When RbPd2F5 (space group #74) (at a temperature of 300 K) is calculated with r²SCAN, the frequency below which heat is carried (50%) is 56 cm-1 and the frequency below which heat is carried (90%) is 308 cm-1. We ran r²SCAN on BaSn(PO4)2 (space group #147) (at a temperature of 600 K) and found that its frequency below which heat is carried (50%) is 60 cm-1 and its frequency below which heat is carried (90%) is 343 cm-1. When Sr2TeSe (space group R-3m) (at 600 K) is calculated with r2SCAN+rVV10, the frequency below which heat is carried (50%) is 61 cm-1 and the frequency below which heat is carried (90%) is 111 cm-1. When Cr4OF11 (space group C2) (at 600 K) is calculated with r2SCAN+U, the frequency below which heat is carried (50%) is 80 cm-1 and the frequency below which heat is carried (90%) is 211 cm-1. We ran r²SCAN on LaMg2ZnP3 (space group #194) (at a temperature of 600 K) and found that its frequency below which heat is carried (50%) is 62 cm-1 and its frequency below which heat is carried (90%) is 169 cm-1. When La2ScRhO6 (space group #14) (at a temperature of 300 K) is calculated with r²SCAN, the frequency below which heat is carried (50%) is 49 cm-1 and the frequency below which heat is carried (90%) is 145 cm-1. When MgNiPt2O6 (space group Cmmm) (at 600 K) is calculated with r2SCAN+U, the frequency below which heat is carried (50%) is 73 cm-1 and the frequency below which heat is carried (90%) is 217 cm-1. When AgAuGa2O4 (space group #187) (at a temperature of 300 K) is calculated with r²SCAN, the frequency below which heat is carried (50%) is 79 cm-1 and the frequency below which heat is carried (90%) is 216 cm-1. We ran r2SCAN+rVV10 on ordered ZrSe1.5S0.5 (space group #31) (at a temperature of 300 K) and found that its frequency below which heat is carried (50%) is 39 cm-1 and its frequency below which heat is carried (90%) is 112 cm-1. We ran r²SCAN on GdLu3S6 (space group P21/m) (at 300 K) and found that its frequency below which heat is carried (50%) is 44 cm-1 and its frequency below which heat is carried (90%) is 98 cm-1. When Ag2NiF4 (space group #55) (at a temperature of 300 K) is calculated with r2SCAN+U, the frequency below which heat is carried (50%) is 51 cm-1 and the frequency below which heat is carried (90%) is 279 cm-1. When brannerite-type cobalt metavanadate (at a temperature of 600 K) is calculated with r2SCAN+U, the frequency below which heat is carried (50%) is 117 cm-1 and the frequency below which heat is carried (90%) is 709 cm-1. We ran r2SCAN+rVV10 on BaGdAgS3 (space group Cmcm) (at 600 K) and found that its frequency below which heat is carried (50%) is 44 cm-1 and its frequency below which heat is carried (90%) is 113 cm-1. When calcium magnesium orthosilicate olivine (at a temperature of 300 K) is calculated with r²SCAN, the frequency below which heat is carried (50%) is 89 cm-1 and the frequency below which heat is carried (90%) is 214 cm-1. We ran r²SCAN on Rh2S3 (rhodium(III) sulfide) (space group #167) (at a temperature of 300 K) and found that its frequency below which heat is carried (50%) is 83 cm-1 and its frequency below which heat is carried (90%) is 144 cm-1. When MgGeP2 (magnesium germanium phosphide) (space group #115) (at a temperature of 600 K) is calculated with r²SCAN, the frequency below which heat is carried (50%) is 72 cm-1 and the frequency below which heat is carried (90%) is 152 cm-1. When MnIn2O4 (space group #227) (at a temperature of 300 K) is calculated with r2SCAN+U, the frequency below which heat is carried (50%) is 50 cm-1 and the frequency below which heat is carried (90%) is 122 cm-1. When EuPS3 (space group P21/c) (at 600 K) is calculated with r²SCAN, the frequency below which heat is carried (50%) is 27 cm-1 and the frequency below which heat is carried (90%) is 53 cm-1. When Mn6SbO12 (space group #148) (at a temperature of 300 K) is calculated with r2SCAN+U, the frequency below which heat is carried (50%) is 63 cm-1 and the frequency below which heat is carried (90%) is 194 cm-1. We ran r²SCAN on ZrTeO5 (space group #15) (at a temperature of 600 K) and found that its frequency below which heat is carried (50%) is 95 cm-1 and its frequency below which heat is carried (90%) is 246 cm-1. When PaS2I (space group #59) (at a temperature of 600 K) is calculated with r2SCAN+rVV10, the frequency below which heat is carried (50%) is 43 cm-1 and the frequency below which heat is carried (90%) is 197 cm-1. We ran r²SCAN on Be2PN3 (space group #36) (at a temperature of 300 K) and found that its frequency below which heat is carried (50%) is 206 cm-1 and its frequency below which heat is carried (90%) is 461 cm-1. When MnGeSe4 (space group P2/m) (at 300 K) is calculated with r2SCAN+rVV10, the frequency below which heat is carried (50%) is 58 cm-1 and the frequency below which heat is carried (90%) is 114 cm-1. When MnRh2Te2Se2 (space group #12) (at a temperature of 600 K) is calculated with r²SCAN, the frequency below which heat is carried (50%) is 52 cm-1 and the frequency below which heat is carried (90%) is 108 cm-1. When SmMnSbO (space group #129) (at a temperature of 300 K) is calculated with r²SCAN, the frequency below which heat is carried (50%) is 53 cm-1 and the frequency below which heat is carried (90%) is 204 cm-1. When Cs3Mg2Cl7 (space group #139) (at a temperature of 300 K) is calculated with r2SCAN+rVV10, the frequency below which heat is carried (50%) is 39 cm-1 and the frequency below which heat is carried (90%) is 203 cm-1. When Zn2MnSbO6 (space group #1) (at a temperature of 300 K) is calculated with r2SCAN+U, the frequency below which heat is carried (50%) is 60 cm-1 and the frequency below which heat is carried (90%) is 188 cm-1. When CaFe2(P2O7)2 (space group #2) (at a temperature of 300 K) is calculated with r2SCAN+U, the frequency below which heat is carried (50%) is 71 cm-1 and the frequency below which heat is carried (90%) is 253 cm-1. When Nb2Ir2InSb (space group #122) (at a temperature of 600 K) is calculated with r²SCAN, the frequency below which heat is carried (50%) is 60 cm-1 and the frequency below which heat is carried (90%) is 152 cm-1. We ran r²SCAN on orthorhombic zinc tantalate (at a temperature of 600 K) and found that its frequency below which heat is carried (50%) is 55 cm-1 and its frequency below which heat is carried (90%) is 295 cm-1. We ran r2SCAN+U on Fe(TeO3)F (space group P21/c) (at 600 K) and found that its frequency below which heat is carried (50%) is 51 cm-1 and its frequency below which heat is carried (90%) is 200 cm-1. When RbGd2CuSe4 (space group #63) (at a temperature of 600 K) is calculated with r2SCAN+rVV10, the frequency below which heat is carried (50%) is 35 cm-1 and the frequency below which heat is carried (90%) is 80 cm-1.